[r2SCAN meta-GGA] TiZr₃Ba₄O₁₂ (P4/mmm, No. 123): magnetic moment = 0.00 μB per formula unit
[HSE03] Ni₅Si (Pmmn, No. 59) (remark: another spin order may be lower): total spin moment = 2.90 μB/formula unit
[r2SCAN meta-GGA] Au₂CaSrSi₂ (P3̄m1, No. 164): total spin moment = 0.54 μB/formula unit
[RPBE] L10 PtNi: magnetic moment = 1.12 μB/formula unit
[HSE06 hybrid DFT] MnLiO₂ (P1̄, No. 2): total magnetic moment = 0.00 μB/formula unit
[r2SCAN meta-GGA] K₃BrCl₂ (P3̄m1, No. 164): magnetic moment = 0.00 μB/formula unit
[r2SCAN meta-GGA] Mn₃BC (Cmcm, No. 63): total spin moment = 7.36 μB/formula unit
[r2SCAN+rVV10] Mg2Zn11 (Pm-3): magnetic moment per formula unit = 0.00 μB
[r2SCAN+rVV10] MnCsSb (P4/nmm, No. 129): magnetic moment = 0.00 μB/formula unit
[r2SCAN meta-GGA] CuNaO₂ (Fd3̄m, No. 227): total magnetic moment per formula unit = 2.0 μB
[r2SCAN meta-GGA] SrNiPt2Si2 (Cmmm): net moment = 0.17 μB/formula unit
[HSE06 hybrid DFT] U2Ir2Tl (P4/mbm) (remark: another spin order may be lower): total magnetic moment = 4.22 μB/formula unit
[r2SCAN meta-GGA] Ti₂CP₂ (R3̄m, No. 166): net moment = 0.00 μB/formula unit
[DFT-LDA] RuZrPb₂O₆ (P4/mmm, No. 123) (remark: another spin order may be lower): net magnetic moment = 1.30 μB per formula unit
[r2SCAN meta-GGA] BeZnSr₂F₈ (P2₁, No. 4): net magnetic moment = 0.00 μB per formula unit
[r2SCAN+U] Mn₅Cd₃Cl₁₆ (Cm, No. 8): net moment = 5.00 μB/formula unit
[r2SCAN meta-GGA] CrCsS₂O₈ (P3̄, No. 147): net moment = 3.0 μB/formula unit
[r2SCAN meta-GGA] Ag₃Sc₂Ge₃ (Pmmn, No. 59): total spin moment = 0.00 μB/formula unit
[r2SCAN+rVV10] InLiSeS (F4̄3m, No. 216): total spin moment = 0.00 μB/formula unit
[r2SCAN+rVV10] K2Pd2Sn (Immm): net moment per formula unit = 0.00 μB
[revPBE] TiMnN₂ (P6₃/mmc, No. 194) (remark: not the ground state): net magnetic moment = 2.40 μB per formula unit
[r2SCAN meta-GGA] Al₁₅Lu₁₇O₄₈ (R3̄, No. 148): net moment per formula unit = 0.00 μB
[HSE06 hybrid DFT] Ni₇Pd₃ (C2/m, No. 12): magnetic moment = 7.04 μB per formula unit
[r2SCANh] WRhGaO₆ (P4₂nm, No. 102): total magnetic moment = 0.00 μB/formula unit
[r2SCAN meta-GGA] RhLuO₃ perovskite: net magnetic moment per f.u. = 0.00 μB
[N12] Pt₃Co₃Mo₄ (P3m1, No. 156) (remark: another spin order may be lower): net magnetic moment per f.u. = 4.40 μB
[r2SCAN meta-GGA] NaLiMn4O8 (Pmmn) (remark: another spin order may be lower): magnetic moment per formula unit = 14.0 μB
[r2SCAN meta-GGA] YNiHfN3 (Cmcm): total magnetic moment per formula unit = 0.00 μB
[DFT (PBEsol)] MnNaO₂ (P2/c, No. 13): total spin moment per formula unit = 0.00 μB
[HSEsol] SrLiSF (P4/nmm, No. 129): net moment = 0.00 μB/formula unit
[r2SCAN+rVV10] YScN2 (R-3m): total magnetic moment per formula unit = 0.00 μB
[PBE+U] Mo₃VCs₂O₁₂ (C2, No. 5) (remark: another spin order may be lower): magnetic moment = 1.01 μB per formula unit